Calculated properties

We ran DFT-r2SCAN on SrSiF6 (Fm-3m) and found that its total magnetic moment is 0.00 μB/formula unit.

When LuYO2(O2) (Cm) is calculated with DFT-r2SCAN, the total magnetic moment is 0.00 μB/formula unit.

We ran r²SCAN+U on Ni2VO3(PO4) (Cm) and found that its total magnetic moment is 0.00 μB/formula unit.

We ran HSEsol on EuSrO2 (P2/m) (remark: another spin order may be lower) and found that its total magnetic moment is 7.0 μB/formula unit.

When Sc3IrO (Cmcm) is calculated with DFT-r2SCAN, the total magnetic moment is 0.00 μB/formula unit.

We ran DFT-r2SCAN on MgBe2Se3 (Cc) and found that its total magnetic moment is 0.00 μB/formula unit.

We ran r²SCAN+rVV10 on Na2AuCoO4 (Cm) and found that its total magnetic moment is 0.00 μB/formula unit.

When FeSnIrO6 (P-31c) is calculated with r²SCAN+U, the total magnetic moment is 3.00 μB/formula unit.